compound & symmetry & method & remark & ratio of bulk modulus to shear modulus & speed of sound (longitudinal) [km/s] & transverse sound velocity [km/s] & mean sound velocity vm [km/s] & θ_Debye [K] & minimum lattice contribution to the thermal conductivity [W/m·K] \\
\hline
Sr2Pd2Ga & Fdd2 & r²SCAN & metallic, and in good metals electrons carry most of the heat & 2.30 & 3.71 & 1.94 & 2.17 & 224 & 0.50 \\
La₅W₂O₁₂ (lanthanum tungsten oxide) & C2/m & r²SCAN+U & - & 2.50 & 5.69 & 2.91 & 3.26 & 390 & 1.0 \\
HfPt₂Zn₃ intermetallic & P6/mmm & r²SCAN & metallic, and in good metals electrons carry most of the heat & 2.61 & 4.41 & 2.22 & 2.49 & 295 & 0.78 \\
Pd₂AgAu₃ intermetallic & Fddd & r²SCAN & metallic, and in good metals electrons carry most of the heat & 3.89 & 3.70 & 1.62 & 1.83 & 214 & 0.60 \\
C8H12N2O4S2Zn & P21 & r²SCAN+rVV10 & - & 2.16 & 3.98 & 2.13 & 2.38 & 335 & 1.0 \\
RbYbS₂ (rubidium ytterbium sulfide) & R3̄m & r²SCAN+rVV10 & - & 1.68 & 4.06 & 2.34 & 2.60 & 260 & 0.55 \\
C₁₀H₁₆O₄ & P1̄ & r²SCAN+rVV10 & - & 2.00 & 4.17 & 2.28 & 2.54 & 389 & 1.3 \\
SiAsS₃ & C2/m & r²SCAN+rVV10 & - & 1.89 & 3.66 & 2.04 & 2.27 & 240 & 0.54 \\
PbZrO3 & Pba2 & r²SCAN & - & 2.12 & 5.03 & 2.70 & 3.02 & 367 & 0.97 \\
La₂NiAl₆Si₄ (lanthanum nickel aluminum silicide) & R3̄m & r²SCAN & metallic, and in good metals electrons carry most of the heat & 1.64 & 6.35 & 3.69 & 4.09 & 448 & 1.0 \\
Bi₃InS₆ (bismuth indium sulfide) & R3m & r²SCAN+rVV10 & - & 2.18 & 3.07 & 1.64 & 1.83 & 186 & 0.41 \\
KCaScCl₆ (potassium calcium scandium chloride) & P3̄1c & r²SCAN+rVV10 & - & 2.43 & 3.71 & 1.91 & 2.14 & 208 & 0.45 \\